At the r²SCAN level, Li2AcAlO4 (space group I-42m) shows an O quadrupolar coupling magnitude of 0.576 MHz and a position of the highest-frequency peak in the oxygen NQR spectrum of 0.157 MHz.